Calculated properties

r2SCAN run on HfTa2AlC2 (hafnium tantalum aluminum carbide) (No. 194) finished: energy above the convex hull = 2 meV/atom, E_coh per atom = 7.62 eV atom⁻¹, total DOS at the Fermi energy = 0.25 per eV per atom, unrenormalized Sommerfeld coefficient γ0 = 3.48 mJ/(mol K²), mass density = 11.94 g/cm3, formation energy with SOC = -0.770 eV atom⁻¹